DFT results

* Cu₂LaSc (P4/mmm): r2SCAN+SOC conventional cell volume (Z = 1) 80.45 Å³
* SrIn$_2$ (P6$_3$/mmc, No. 194): PET-MAD-S 1.6 (machine-learned potential) unit cell volume (Z = 2) 179.0 Å³
* MoNi6Zn (P4/mmm): DFT-PBEsol cell volume 89.22 Å³, number of atoms in the cell 8
* Y$_6$InGaN$_8$ (C2/m, No. 12): MACE-MPA-0 (machine-learned potential) cell volume 445.8 Å³, number of formula units Z 2
* GdScGe (I4/mmm): DFT-r2SCAN unit cell volume (12 atoms) 283.2 Å³
* AgAuPdSn (P3m1, No. 156): DFT-PBEsol unit-cell volume (Z = 1) 71.85 Å³
* ZnO (P63mc): rigid-ion Morse (force field) unit-cell volume 233.1 Å³, number of atoms in the cell 20
* B2 NiMn (Pm$\bar{3}$m, No. 221): vdW-DF-cx volume of the conventional unit cell 23.95 Å³, number of formula units Z 1
* CaMg$_2$Cd$_2$ (I4/mmm, No. 139): HSE12s unit-cell volume 265.4 Å³, number of atoms in the cell 10
* TlNi$_2$S$_2$ (I4/mmm, No. 139): DFT-r2SCAN unit cell volume (Z = 2) 183.6 Å³
* YTlSSe (P-6m2): LC-ωPBE volume of the conventional unit cell 218.8 Å³, number of atoms in the cell 8
* TiPd$_2$Al$_3$ (P$\bar{3}$m1, No. 164): DFT-r2SCAN unit cell volume 90.18 Å³, number of atoms in the cell 6, volume per atom 15.03 Å³
* In17PaMo2TcO36 (P1): DFT-r2SCAN cell volume V 706.8 Å³, number of formula units Z 1
* FeCo$_2$Ga (Cmmm, No. 65): DFT-r2SCAN unit cell volume 185.5 Å³, number of formula units Z 4
* W2SSe3 (P3m1): GFN1-xTB (tight binding) volume of the conventional unit cell 109.9 Å³, number of formula units Z 1
* Co$_5$Al$_3$ (P3m1, No. 156): EAM (force field) (remark: doubtful: it relaxed to a cell whose proportions differ from the given one's by over 8%) unit cell volume (8 atoms) 103.1 Å³